Simulation summary

compound  symmetry  method  states at the Fermi level per eV per atom of its element (Am 6d)  states at the Fermi level per eV per atom of its element (Am 5f)  states at the Fermi level per eV per atom of its element (Si 3p)
AmSi2  I41/amd  r²SCAN  0.29  0.26  0.095